{"compound": "CoTiI6", "space_group": "No. 12", "method": "r2SCAN+U+rVV10", "energy above the hull (EAH) [meV per atom]": 25, "theoretical density [g cm⁻³]": 5.06, "ΔEf with SOC [eV per atom]": -0.535}
{"compound": "MnVO4", "space_group": "No. 8", "method": "r2SCAN+U", "energy above the hull (EAH) [meV per atom]": 39, "theoretical density [g cm⁻³]": 4.45}
{"compound": "Li5CrF8", "space_group": "No. 65", "method": "r2SCAN+U", "energy above the hull (EAH) [meV per atom]": 41, "theoretical density [g cm⁻³]": 2.90}
{"compound": "BaCaZnAs2", "space_group": "Cmc21", "method": "r2SCAN+rVV10", "energy above the hull (EAH) [meV per atom]": 0.0, "E_coh [eV per atom]": 3.65, "theoretical density [g cm⁻³]": 4.96}
{"compound": "Rb3Ca2I2Cl5", "space_group": "No. 139", "method": "r2SCAN+rVV10", "energy above the hull (EAH) [meV per atom]": 7, "E_coh [eV per atom]": 3.74, "theoretical density [g cm⁻³]": 3.11, "ΔEf with SOC [eV per atom]": -2.374}
{"compound": "Fr2RbRuF6", "space_group": "No. 225", "method": "DFT-r2SCAN", "energy above the hull (EAH) [meV per atom]": 0.0, "theoretical density [g cm⁻³]": 6.04, "ΔEf with SOC [eV per atom]": -2.609}
{"compound": "pyrochlore erbium titanate", "method": "DFT-r2SCAN", "remark": "4f levels left out", "energy above the hull (EAH) [meV per atom]": 0.0, "theoretical density [g cm⁻³]": 7.14, "experimental value": "density 7000 kg/m³"}
{"compound": "C6H4N2S2", "space_group": "P212121", "method": "r2SCAN+rVV10", "energy above the hull (EAH) [meV per atom]": 266, "E_coh [eV per atom]": 4.99, "theoretical density [g cm⁻³]": 1.67}
{"compound": "AgBi2F8", "space_group": "No. 12", "method": "DFT-r2SCAN", "energy above the hull (EAH) [meV per atom]": 49, "E_coh [eV per atom]": 3.53, "theoretical density [g cm⁻³]": 7.62, "ΔEf with SOC [eV per atom]": -2.101}
{"compound": "C9H12OS5", "space_group": "No. 2", "method": "r2SCAN+rVV10", "energy above the hull (EAH) [meV per atom]": 168, "E_coh [eV per atom]": 4.35, "theoretical density [g cm⁻³]": 1.68}
{"compound": "Ra2PbSe3", "space_group": "No. 71", "method": "r2SCAN+rVV10", "energy above the hull (EAH) [meV per atom]": 35, "E_coh [eV per atom]": 4.11, "theoretical density [g cm⁻³]": 6.92, "ΔEf with SOC [eV per atom]": -1.651}
{"compound": "CoAlF6", "space_group": "No. 2", "method": "r2SCAN+U", "energy above the hull (EAH) [meV per atom]": 21, "theoretical density [g cm⁻³]": 3.71}
{"compound": "Na2Hf(BO3)2", "space_group": "No. 148", "method": "DFT-r2SCAN", "energy above the hull (EAH) [meV per atom]": 0.0, "E_coh [eV per atom]": 6.28, "theoretical density [g cm⁻³]": 4.65, "ΔEf with SOC [eV per atom]": -2.827}
{"compound": "ZnCrO4", "space_group": "C2/m", "method": "DFT-r2SCAN", "energy above the hull (EAH) [meV per atom]": 20, "E_coh [eV per atom]": 4.47, "theoretical density [g cm⁻³]": 4.10}
{"compound": "La2MgCrO6", "space_group": "P-1", "method": "r2SCAN+U", "energy above the hull (EAH) [meV per atom]": 0.0, "theoretical density [g cm⁻³]": 6.35}
{"compound": "Tl3Ac3US8", "space_group": "No. 166", "method": "r2SCAN+rVV10", "energy above the hull (EAH) [meV per atom]": 99, "E_coh [eV per atom]": 4.99, "theoretical density [g cm⁻³]": 6.20, "ΔEf with SOC [eV per atom]": -1.676}
{"compound": "Ba4BiAsO", "space_group": "No. 63", "method": "r2SCAN+rVV10", "energy above the hull (EAH) [meV per atom]": 19, "E_coh [eV per atom]": 4.23, "theoretical density [g cm⁻³]": 5.78, "ΔEf with SOC [eV per atom]": -1.747}
{"compound": "Rb4TlF5", "space_group": "I4", "method": "DFT-r2SCAN", "energy above the hull (EAH) [meV per atom]": 6, "E_coh [eV per atom]": 3.61, "theoretical density [g cm⁻³]": 4.79, "ΔEf with SOC [eV per atom]": -2.650}
{"compound": "SrSiF6 (strontium hexafluorosilicate)", "space_group": "No. 148", "method": "DFT-r2SCAN", "energy above the hull (EAH) [meV per atom]": 31, "E_coh [eV per atom]": 5.25, "theoretical density [g cm⁻³]": 3.48}
{"compound": "Sr2ZnReO6", "space_group": "No. 14", "method": "DFT-r2SCAN", "energy above the hull (EAH) [meV per atom]": 17, "E_coh [eV per atom]": 5.37, "theoretical density [g cm⁻³]": 6.99, "ΔEf with SOC [eV per atom]": -2.402}
{"compound": "HgB4O6F2", "space_group": "P-1", "method": "DFT-r2SCAN", "energy above the hull (EAH) [meV per atom]": 0.0, "E_coh [eV per atom]": 5.74, "theoretical density [g cm⁻³]": 4.21, "ΔEf with SOC [eV per atom]": -2.351}
{"compound": "Rb2ZrBr8", "space_group": "No. 12", "method": "r2SCAN+rVV10", "energy above the hull (EAH) [meV per atom]": 91, "E_coh [eV per atom]": 3.20, "theoretical density [g cm⁻³]": 3.46}
{"compound": "K3SbSeS3", "space_group": "No. 161", "method": "r2SCAN+rVV10", "energy above the hull (EAH) [meV per atom]": 0.0, "E_coh [eV per atom]": 3.25, "theoretical density [g cm⁻³]": 2.95, "ΔEf with SOC [eV per atom]": -1.063}
{"compound": "SrLaCuSeS2", "space_group": "No. 63", "method": "r2SCAN+rVV10", "energy above the hull (EAH) [meV per atom]": 46, "E_coh [eV per atom]": 5.10, "theoretical density [g cm⁻³]": 4.84}